Calculated properties

Compound, Space group, Functional, Result
strontium manganese aluminum sulfide Sr₂MnAlS₅, No. 1, r²SCAN, spacing between the uppermost valence band and the next one of like spin 0.00 eV
thallium osmium fluoride TlOsF₆, No. 166, r²SCAN, "unsigned on-site spin magnetic moment (Os, w/ SOC) 1.36 μ_B"
Y3Mg2CrS8, R-3m, r²SCAN, energy above hull (E_hull) 60 meV atom⁻¹; crystal binding energy relative to isolated atoms 4.97 eV/atom; calculated density 3.19 g/cm³
intermetallic TiV, No. 6, r²SCAN, elastic modulus c44 43.6 GPa; elastic modulus c55 46.2 GPa; elastic modulus c66 41.3 GPa; elastic modulus c15 -12.0 GPa; elastic modulus c25 2.5 GPa; elastic modulus c35 -1.9 GPa